Computed values

We ran r2SCAN+rVV10 on Pd3Te8 (R-3) and found that its formation enthalpy is -0.25 eV per atom.

We ran PET-OMat-S (machine-learned potential) on LuCaS2 (R-3m) and found that its atomic volume is 21.0 Å³ per atom.